Simulation summary

Crystal & Space group & System & Theory & Remark & Result & measured \\
\hline
La$_4$OsRhCl$_2$ & No. 10 & - & r2SCAN+rVV10 & - & permittivity at 633 nm (ε1) 7.2; permittivity at 633 nm (ε2) 10 & - \\
YRh$_4$In$_6$ & No. 121 & - & r2SCAN meta-GGA & - & interband ε2 (0.5 eV) 104; interband ε2 (0.75 eV) 55; interband ε2 (1 eV) 38; interband ε2 (1.25 eV) 26; interband ε2 (1.5 eV) 22; interband ε2 (2 eV) 16 & - \\
Sc$_4$GaTe$_3$ & No. 13 & - & r2SCAN+rVV10 & - & net moment 0.00 μB/atom & - \\
Bi4F15 & R-3c & - & r2SCAN meta-GGA & - & bulk modulus 54 GPa & - \\
CuCoO$_2$ delafossite & - & - & r2SCAN+U & - & bulk over shear modulus 2.59; longitudinal sound speed 6.89 km/s; transverse sound speed 3.48 km/s; mean sound speed 3.90 km/s; Debye temperature 542 K; minimum lattice thermal conductivity 1.7 W/(m K) & - \\
alpha-PbO2-type MgH$_2$ & - & uniaxial strain ∥ [010]: +1.6% & r2SCAN meta-GGA & - & mean electron mass 0.53 m_e & - \\
Sr2ZnMoO6 & Fm-3m & holes & r2SCAN + spin-orbit coupling & - & highest power factor over relaxation time (300 K) 65 ×10¹⁰ W/(m K² s); highest power factor over relaxation time (600 K) 120 ×10¹⁰ W/(m K² s); highest power factor over relaxation time (900 K) 140 ×10¹⁰ W/(m K² s) & - \\
Ti2MnFe & P4/mmm & - & r2SCAN meta-GGA & - & field gradient's asymmetry (Fe) 0.00 & - \\
EuMoO$_4$ & No. 88 & - & r2SCAN meta-GGA & - & mean phonon frequency 333 cm-1; Debye temperature of the mean phonon frequency 639 K; widest phonon gap 279 cm-1; zero point energy 61.9 meV/atom; isochoric specific heat at 298 K 0.376 J/(g K) & - \\
B-type Tm$_2$Si$_2$O$_7$ & - & - & r2SCAN meta-GGA & - & mean Bader basin volume (Tm) 12.1 Å³; mean Bader basin volume (Si) 2.8 Å³; mean Bader basin volume (O) 13.8 Å³ & - \\
MgBeGe2P4 & I-4 & - & rSCAN & - & volume 19.6 Å³/atom & - \\
Sr$_2$Al$_2$GeO$_7$ & No. 4 & free holes & r2SCAN + spin-orbit coupling & The holes are so heavy that they may hop rather than move in bands, which the calculation assumes & Seebeck coefficient at 300 K (doping 1e+18 per cm³) 728 μV/K; Seebeck coefficient at 300 K (doping 1e+19 per cm³) 529 μV/K; Seebeck coefficient at 300 K (doping 1e+20 per cm³) 333 μV/K; Seebeck coefficient at 300 K (doping 1e+21 per cm³) 146 μV/K & - \\
Mg2ZrTaN4 & P2/m & - & r2SCAN meta-GGA & metallic, and in good metals electrons carry most of the heat & bulk over shear modulus 1.41; longitudinal sound speed 7.56 km/s; transverse sound speed 4.57 km/s; mean sound speed 5.05 km/s; Debye temperature 679 K; minimum lattice thermal conductivity 1.9 W/(m K) & - \\
TbBi$_2$O$_4$I & No. 123 & - & r2SCAN meta-GGA & - & rms displacement at 298 K (I, c) 0.131 Å; rms displacement at 298 K (I, perpendicular to c) 0.107 Å & - \\
zircon-type HoAsO$_4$ & - & free holes & r2SCAN + spin-orbit coupling & - & highest power factor over relaxation time (300 K) 28 ×10¹⁰ W/(m K² s); highest power factor over relaxation time (600 K) 52 ×10¹⁰ W/(m K² s); highest power factor over relaxation time (900 K) 60 ×10¹⁰ W/(m K² s) & - \\
XeC$_2$O$_4$F$_2$ & No. 12 & 1.5 GPa & r2SCAN+D3(BJ) & doubtful & hole mass (harmonic mean over directions) 3.873 m_e & - \\
MgAu$_6$Zn$_5$ & No. 71 & - & r2SCAN meta-GGA & - & wavelength (dip in reflectance) 520 nm; reflectance (dip in reflectance) 69 % & - \\
Rb3BiV2O8 & P-3m1 & - & HSE06 hybrid DFT & - & calculated band gap 4.60 eV & - \\
BaPH & R3m & - & r2SCAN meta-GGA & without LO-TO splitting & top optical phonon 2210 cm-1 & - \\
Cu$_6$InP$_3$ & No. 160 & - & the RPA on the rivals' mixture (on r2SCAN's orbitals) & - & energy above the rivals' mixture by the RPA 64 meV per atom & - \\
SeOH2 & Pca21 & at 1.5 GPa & r2SCAN+D3(BJ) & - & mean electron mass 0.39 m_e & - \\
Ba$_2$PCl & No. 166 & - & HSE06 hybrid DFT & - & net moment 0.00 μB/atom & - \\
AlTa$_4$Te$_6$Se$_2$ & No. 44 & - & r2SCAN+rVV10 & - & magnetisation 0.035 T & - \\
Zn4SSeTe2 & R3m & - & DFT (PBEsol) & - & mean electron mass 0.09 m_e & - \\
Y$_2$Fe$_9$Al$_8$ & No. 166 & - & r2SCAN meta-GGA & metallic, and in good metals electrons carry most of the heat & bulk over shear modulus 1.39; longitudinal sound speed 6.65 km/s; transverse sound speed 4.03 km/s; mean sound speed 4.45 km/s; Debye temperature 542 K; minimum lattice thermal conductivity 1.4 W/(m K) & - \\
Ni2FeF7 & P21 & - & r2SCAN+U & - & largest atomic moment 3.97 μB; magnetisation 0.00 T; lead of parallel spins over the best other order -40 meV per magnetic atom & - \\
Sn$_2$Si$_5$C & No. 35 & - & PET-MAD-S 1.6 (machine-learned potential) & - & bulk modulus 88 GPa & - \\
YMg$_6$Hf & No. 65 & - & r2SCAN meta-GGA & - & interband ε2 (0.5 eV) 72; interband ε2 (0.75 eV) 42; interband ε2 (1 eV) 24; interband ε2 (1.25 eV) 22; interband ε2 (1.5 eV) 23; interband ε2 (2 eV) 18 & - \\
CaPt$_2$Al$_2$ & No. 139 & - & r2SCAN meta-GGA & - & energy of formation -1.11 eV/atom & - \\
YSc$_2$O$_4$ & No. 63 & - & r2SCAN meta-GGA & - & bulk modulus 184 GPa & - \\
Sr$_2$FeO$_3$I & No. 129 & - & r2SCAN meta-GGA & - & Neel temperature 328 K; mean field temperature 737 K; Curie Weiss temperature -694 K; magnon bandwidth 82 meV; fastest magnon speed 35 km/s & - \\
TiB2 & P6/mmm & on the lattice of CrB2 & PET-OMat-S (machine-learned potential) & - & elastic constant C44 374.6 GPa; Poisson's ratio (Hill average) 0.166; longitudinal speed of sound in a polycrystal 12.88 km/s; transverse speed of sound in a polycrystal 8.149 km/s; elastic Debye temperature 1360 K & unstrained TiB2 (AlB2 type, P6/mmm): Poisson's ratio 0.11; unstrained TiB2 (P6/mmm): C44 250 GPa (single crystal), longitudinal speed of sound 11.3 km/s (ceramic, average over several tests, plate impact tests), transverse speed of sound 7000 m/s (ceramic), Debye temperature 820 K (calorimetric, low temperature, acoustic modes only convention, low-temperature heat capacity) \\